Q: What does r²SCAN+rVV10 give for Ga₃AsTeSe₂ (Cm, #8)?
A: The rate of change of the band gap with pressure is 76.4 meV/GPa, the computed hydrostatic deformation potential of the gap (dE_g/dlnV) is -3.35 eV, the computed direct-gap volume deformation potential aV is -3.35 eV and the B is 43.8 GPa.

Q: What does DFT (r2SCAN) give for V₆Fe₅Ru (Immm, #71)?
A: The V 3d electron count per atom (filled states) is 3.9, the V 3d-band center vs. EF (occupied states) is -2.36 eV, the Fe 3d electron count per atom (filled states) is 6.7, the Fe 3d-band center vs. EF (occupied states) is -2.93 eV, the Ru 4d electron count per atom (filled states) is 7.3 and the Ru 4d-band center vs. EF (occupied states) is -3.63 eV.

Q: What does DFT (r2SCAN) give for TiTa2AgZnSn2Ge (P4/m)?
A: The net spin moment is 0.0 μB per atom.

Task: estimate the mBJ result for MgCdGe₂As₄ (I4̄, #82).
Answer: average electron effective mass 0.10 m_0

Task: estimate the DFT-PBEsol result for In₂Ni₂Te (P6̄m2, #187).
Answer: min. optical phonon freq. at Γ (imag. as negative) 53.35 1/cm

Q: What does DFT (LDA) give for As₂O₃ (arsenic trioxide) (R3m, #160) (under uniaxial strain of -1% in the [11̄00] direction) (remark: doubtful: it relaxed to a cell whose proportions differ from the given one's by over 8%)?
A: The harmonic mean of the directional hole effective masses is 0.658 m_0, the strain energy per atom is 0.655 meV/atom and the σ_uniaxial (tensile > 0) is -1.281 GPa.

Q: What does DFT (r2SCAN) give for CsNH₂ (P1, #1)?
A: The average volume of cesium atoms by Bader partitioning is 39.9 Å^3, the average volume of nitrogen atoms by Bader partitioning is 22.3 Å^3 and the average volume of hydrogen atoms by Bader partitioning is 6.4 Å^3.

Q: What does hybrid DFT (HSE06) give for CdHgS₂ (R3m, #160)?
A: The volume per atom is 26 Å³/atom.